Simulation summary

O₆Sr₂TaZr in #12 was studied in r2SCAN, where its density of states at the Fermi energy including spin-orbit interaction equals 0.22 per eV per atom.

Within r2SCAN, MgTi2Ir5B2 in P4/mbm is found to have a density of states at the Fermi energy including spin-orbit interaction of 0.19 per eV per atom and a spin-orbit-corrected cohesive energy E_coh of 6.24 eV per atom.

Within r2SCAN, Sr2Pt4ZnAs3 in P-4m2 is found to have a density of states at the Fermi energy including spin-orbit interaction of 0.44 per eV per atom.

Within r2SCAN+rVV10, Bi₄MgRh₂ in #166 is found to have a density of states at the Fermi energy including spin-orbit interaction of 0.53 per eV per atom.

Within r2SCAN, MoNb₁₄Pt in #123 is found to have a density of states at the Fermi energy including spin-orbit interaction of 0.87 per eV per atom.

Ac2IrBr in R-3m was studied in r2SCAN+rVV10, where its density of states at the Fermi energy including spin-orbit interaction equals 0.26 per eV per atom.

IrLaSi₂ in #166 was studied in r2SCAN, where its density of states at the Fermi energy including spin-orbit interaction equals 0.36 per eV per atom and its spin-orbit-corrected cohesive energy E_coh equals 5.87 eV per atom.

Ni2FeTe3 in P21/m was studied in r2SCAN+rVV10, where its density of states at the Fermi energy including spin-orbit interaction equals 0.56 per eV per atom.

InO₆PtTe in #102 was studied in r2SCAN, where its density of states at the Fermi energy including spin-orbit interaction equals 0.18 per eV per atom.

Within r2SCAN, PtRh₆Ru in #123 is found to have a density of states at the Fermi energy including spin-orbit interaction of 1.12 per eV per atom and a spin-orbit-corrected cohesive energy E_coh of 5.36 eV per atom.

In₃Ir₂ in #71 was studied in r2SCAN, where its density of states at the Fermi energy including spin-orbit interaction equals 0.41 per eV per atom.

PaPuSe₄ in #123 was studied in r2SCAN+rVV10, where its density of states at the Fermi energy including spin-orbit interaction equals 0.36 per eV per atom.

Within r2SCAN, Y2ScAuN in P4/mmm is found to have a density of states at the Fermi energy including spin-orbit interaction of 0.48 per eV per atom.

Pd8Ga2Sn in C2/m was studied in r2SCAN, where its density of states at the Fermi energy including spin-orbit interaction equals 0.36 per eV per atom.

Within r2SCAN, AlAu₃CaSn in #15 is found to have a density of states at the Fermi energy including spin-orbit interaction of 0.30 per eV per atom.

Within r2SCAN+rVV10, GeSb in P-3m1 is found to have a density of states at the Fermi energy including spin-orbit interaction of 0.13 per eV per atom.

VIrPtZn in P4mm was studied in r2SCAN, where its density of states at the Fermi energy including spin-orbit interaction equals 0.36 per eV per atom and its spin-orbit-corrected cohesive energy E_coh equals 4.97 eV per atom.

Within r2SCAN, AgCl₂F₄Ir in #12 is found to have a density of states at the Fermi energy including spin-orbit interaction of 0.37 per eV per atom.

Within r2SCAN, Na3HgF6 in R3 is found to have a density of states at the Fermi energy including spin-orbit interaction of 0.88 per eV per atom.

AuGaMg₂ in #225 was studied in r2SCAN, where its density of states at the Fermi energy including spin-orbit interaction equals 0.29 per eV per atom.

Li₃PaS₆Y₂ in #12 was studied in r2SCAN, where its density of states at the Fermi energy including spin-orbit interaction equals 0.42 per eV per atom.

AcAs₂Cu₂Li in #164 was studied in r2SCAN, where its density of states at the Fermi energy including spin-orbit interaction equals 0.04 per eV per atom.

ordered V₃Sn₀.₇₅Si₀.₂₅ in #47 was studied in r2SCAN, where its density of states at the Fermi energy including spin-orbit interaction equals 0.87 per eV per atom.

Within r2SCAN, Sr4NiAu in C2/c is found to have a density of states at the Fermi energy including spin-orbit interaction of 0.64 per eV per atom.

N₃W₂ in #194 was studied in r2SCAN+rVV10, where its density of states at the Fermi energy including spin-orbit interaction equals 0.37 per eV per atom and its spin-orbit-corrected cohesive energy E_coh equals 6.31 eV per atom.

ordered MgHf₀.₅Ti₀.₅Rh₂ in #123 was studied in r2SCAN, where its density of states at the Fermi energy including spin-orbit interaction equals 0.18 per eV per atom and its spin-orbit-corrected cohesive energy E_coh equals 5.25 eV per atom.

AsSc₄SiTe₂ in #10 was studied in r2SCAN, where its density of states at the Fermi energy including spin-orbit interaction equals 0.33 per eV per atom.

AsI₃La₆Si₂ in #12 was studied in r2SCAN+rVV10, where its density of states at the Fermi energy including spin-orbit interaction equals 0.47 per eV per atom.

Within r2SCAN, AlCrPt₂ in #139 is found to have a density of states at the Fermi energy including spin-orbit interaction of 0.32 per eV per atom and a spin-orbit-corrected cohesive energy E_coh of 5.09 eV per atom.

As₂SbSn in #8 was studied in r2SCAN+rVV10, where its density of states at the Fermi energy including spin-orbit interaction equals 0.39 per eV per atom.

Within r2SCAN, Hf₃MgRu₂ in #123 is found to have a density of states at the Fermi energy including spin-orbit interaction of 0.20 per eV per atom and a spin-orbit-corrected cohesive energy E_coh of 5.82 eV per atom.

InPd₄SnZn₂ in #123 was studied in r2SCAN, where its density of states at the Fermi energy including spin-orbit interaction equals 0.34 per eV per atom.